With DFT-PBEsol, we obtain for Mo$_3$Cu (Pm-3n, no. 223) an electron-phonon mass enhancement parameter λ of 0.594 and an electron mean free path at room temperature of 3.414 nm.